Computed values

Crystal, Symmetry, System, Method, Result
AuNiY2, P21/m, -, r2SCAN, formation energy -0.64 eV/atom
Y4Pd3Ge, Pmm2, "neutral Y vacancy (next to 1 Ge and 6 Pd), 32-atom cell", r2SCAN, average outward relaxation of the first-neighbor shell around the defect 0.038 Å; maximum atomic displacement in the host lattice 0.128 Å
InPSZn, R3m, evaluated at temperature T = 600 K, r2SCAN, lattice component of thermal conductivity (κ_l) 5.7 W/m·K; κ_L (isotopically pure) 5.7 W/m·K; lattice thermal conductivity at a grain size of 100 nm 3.1 W/m·K; phonon thermal diffusivity D_ph 3.2 mm²/s; isochoric heat capacity Cv 1.76 MJ/(m³ K); heat-capacity-weighted anharmonic phonon linewidth as a percentage of frequency 4.6
Ti2TaN3, P63/mmc, -, r2SCAN, formation energy -1.73 eV/atom